Simulation summary

At the vdW-DF-cx level, Mn2MoSeTe5 in Cm, No. 8 (remark: doubtful) shows a density of states within about 0.2 eV of the Fermi level of 0.708 states/eV per atom, a spin polarisation near the Fermi level of -37.10 % and a largest spin moment on one atom of 2.998 μB. According to r²SCAN, Nb3Rh in Pm-3n, No. 223 (+0.5% uniaxial deformation along [110]) has a density of states within about 0.2 eV of the Fermi level of 0.658 states/eV per atom, an energy relative to the unstrained cell of 0.277 meV/atom and a uniaxial stress, positive in tension of 1.063 GPa. At the LDA level, MnAl (manganese aluminum) in P4/mmm, No. 123 shows a density of states within about 0.2 eV of the Fermi level of 1.034 states/eV per atom, a mean Fermi velocity of 2.764 10⁵ m/s, a spin polarisation near the Fermi level of -80.99 % and a largest spin moment on one atom of 1.727 μB. Experiment gives MnAl (τ, P4/mmm) an ordered moment of 1.94 μB (for Mn). According to r2SCAN+rVV10, MnS4Sn in P2/m, No. 10 has a density of states within about 0.2 eV of the Fermi level of 0.084 states/eV per atom, a spin polarisation near the Fermi level of 8.60 % and a largest spin moment on one atom of 3.279 μB. According to r2SCAN+SOC, BCLa4Pd2Zn2 in I4/mmm, No. 139 (-2.4% uniaxial deformation along [100]) has a density of states within about 0.2 eV of the Fermi level of 0.581 states/eV per atom, an energy relative to the unstrained cell of 2.300 meV/atom and a uniaxial stress, positive in tension of -1.273 GPa. At the WC level, CaGa3La2 in P4/mmm, No. 123 (+2.4% uniaxial deformation along [001]) shows a density of states within about 0.2 eV of the Fermi level of 0.825 states/eV per atom. According to HSE06, PdPt3 in Cmmm, No. 65 has a density of states within about 0.2 eV of the Fermi level of 1.260 states/eV per atom and a mean Fermi velocity of 3.999 10⁵ m/s. At the GGA-PBEsol level, CuAl2-type NiTa2 ((100) biaxial strain, ε = +1%) shows a density of states within about 0.2 eV of the Fermi level of 0.987 states/eV per atom, an energy relative to the unstrained cell of 3.180 meV/atom and a mean in-plane stress, positive in tension of 3.319 GPa. At the optB86b-vdW level, Ni2RhRu7 in P3m1, No. 156 shows a density of states within about 0.2 eV of the Fermi level of 1.026 states/eV per atom. At the LDA level, Pt6InAl in P4/mmm shows a density of states within about 0.2 eV of the Fermi level of 0.728 states/eV per atom. According to optB88-vdW, Y2CoPtC in P4/mmm has a density of states within about 0.2 eV of the Fermi level of 0.475 states/eV per atom. According to LAK, hexagonal iron monogermanide in P6/mmm, No. 191 (+3% uniaxial deformation along [0001]) has a density of states within about 0.2 eV of the Fermi level of 0.456 states/eV per atom, a spin polarisation near the Fermi level of -1.75 % and a largest spin moment on one atom of 2.605 μB. Measurements on unstrained FeGe (hexagonal, P6/mmm) find an ordered moment of 1.67 μB (for Fe, 4.2 K). According to HSEsol, CuInZr in F-43m, No. 216 (at the lattice parameters of ZrAuIn) has a density of states within about 0.2 eV of the Fermi level of 0.150 states/eV per atom. According to WC, CuTa in P4/nmm, No. 129 has a density of states within about 0.2 eV of the Fermi level of 0.767 states/eV per atom and a mean Fermi velocity of 4.501 10⁵ m/s. According to r2SCAN+SOC, the (100) face of PdRh2 in I4/mmm, No. 139 (5.4 Å slab) has a density of states within about 0.2 eV of the Fermi level of 1.954 states/eV per atom. At the HSE06 level, CSe2 (carbon diselenide) in P-3m1, No. 164 shows a density of states within about 0.2 eV of the Fermi level of 0.501 states/eV per atom and a mean Fermi velocity of 6.908 10⁵ m/s.